DFT results

Calculations on Ba2OI2 (Ibam) with r²SCAN+rVV10 yield a net magnetic moment of 0.00 μB/formula unit. Calculations on Ag6Ti2CrF18 (P-3m1) with PBE+U (remark: another spin order may be lower) yield a net magnetic moment of 2.00 μB/formula unit. With DFT-r2SCAN, we obtain for BaFePtP2 (F222) a net magnetic moment of 0.00 μB/formula unit. Calculations on MnCo2Pt9 (P4/mmm) with HSE03 yield a net magnetic moment of 11.34 μB/formula unit.